DFT results

DFT (PBEsol) run on Zn3S2Se (P3m1) finished: unit cell volume = 243.6 Å³, number of atoms in the cell = 12, volume per atom = 20.30 Å³
r2SCAN meta-GGA run on KCu3Te2 (C2/m) finished: unit cell volume (Z = 4) = 561.1 Å³, volume per atom = 23.38 Å³
PET-OMAD-S (machine-learned potential) run on germanium dioxide (Ama2) finished: cell volume (24 atoms) = 393.6 Å³, volume per atom = 16.40 Å³
DFT-LDA run on In3PAs2 (C2221) finished: unit cell volume (Z = 4) = 646.5 Å³, volume per atom = 26.94 Å³
DFT (PBE) run on Co3Ni11As4P3 (P-6) finished: volume of the unit cell = 252.6 Å³, number of atoms in the cell = 21
r2SCAN+rVV10 run on SrAl2Te4 (I422) finished: volume of the conventional unit cell (Z = 2) = 462.0 Å³, volume per atom = 33.00 Å³
r2SCAN+rVV10 run on NiVTeS3 (P-1) finished: volume of the conventional unit cell (24 atoms) = 443.5 Å³
r2SCAN meta-GGA run on MgHg2Zn2S5 (C222_1) finished: volume of the conventional unit cell = 905.4 Å³, number of formula units Z = 4
DFT-LDA run on MgHg3Te4 (P3m1) finished: volume of the unit cell = 266.7 Å³, number of formula units Z = 1
rev-vdW-DF2 run on LaThSbS (R3m) finished: volume of the conventional unit cell (hexagonal axes, 12 atoms) = 339.7 Å³
DFT (PBEsol) run on ZrMnGe2 (P4/nmm) finished: cell volume V (8 atoms) = 128.9 Å³, volume per atom = 16.11 Å³
DFT (PBE) run on W3Al (Immm) finished: cell volume = 126.5 Å³, number of formula units Z = 2
r2SCAN meta-GGA run on Zr2CdZn6 (P6/mmm) finished: cell volume V = 153.3 Å³, number of formula units Z = 1, volume per atom = 17.04 Å³
r2SCAN+SOC run on cubic perovskite RbPbCl3 (Pm-3m) finished: volume of the unit cell (5 atoms) = 179.6 Å³
r2SCAN meta-GGA run on CaNiGe2 (Cmcm) finished: conventional cell volume (Z = 4) = 291.4 Å³
r2SCAN meta-GGA run on SrVO2 (C2/m) finished: cell volume (8 atoms) = 103.0 Å³
SevenNet-0+D3(BJ) (machine-learned potential) run on YLuO3 (R-3c) finished: unit cell volume (hexagonal axes, 30 atoms) = 414.9 Å³
r2SCAN meta-GGA run on Zr2TaCN (C2) finished: unit-cell volume (Z = 4) = 280.7 Å³, volume per atom = 14.04 Å³
BEEF-vdW run on NiBiTe (Pmn2_1) finished: conventional cell volume (Z = 2) = 146.6 Å³, volume per atom = 24.43 Å³
MACE-MPA-0+D3(BJ) (machine-learned potential) run on MgZnGeO4 (Cmc2_1) finished: cell volume V = 270.3 Å³, number of formula units Z = 4
DFT (PBEsol) run on ordered CoP0.5As0.5 (Pmn2_1) finished: unit cell volume (8 atoms) = 96.30 Å³
rVV10 run on Nb3TeSe5 (Cm) finished: unit cell volume = 424.3 Å³, number of formula units Z = 2, volume per atom = 23.57 Å³
r2SCAN meta-GGA run on ScTi15N8 (Imm2) finished: volume of the unit cell = 597.6 Å³, number of formula units Z = 2
HISS run on MgMo2O4 (Fd-3m) finished: volume of the conventional unit cell = 615.3 Å³, number of formula units Z = 8
PET-MAD-S 1.6+D3(BJ) (machine-learned potential) run on Bi4Ga4Se8TeS3 (Pm) finished: cell volume (20 atoms) = 537.5 Å³
PET-OMAD-S (machine-learned potential) run on Ta3Ir2PdGaAl2 (Amm2) finished: volume of the conventional unit cell (18 atoms) = 276.7 Å³, volume per atom = 15.37 Å³
DFT (PBEsol) run on K3Sc3TeSe5 (Cm) finished: volume of the conventional unit cell (24 atoms) = 630.4 Å³
PET-OMat-S (machine-learned potential) run on CSi2 (P3m1) finished: conventional cell volume (Z = 2) = 77.34 Å³, volume per atom = 12.89 Å³
rev-vdW-DF2 run on RbKNa2SeS (Imm2) finished: unit cell volume = 676.7 Å³, number of atoms in the cell = 24
TM run on GeSnO3 (Pm-3m) finished: unit cell volume (5 atoms) = 65.25 Å³
optPBE-vdW run on ZnCdSe2 (R3m) finished: conventional cell volume (hexagonal axes) = 647.3 Å³, number of formula units Z = 6
optB86b-vdW run on TaHfC2 (R3m) finished: unit-cell volume (hexagonal axes) = 144.2 Å³, number of formula units Z = 3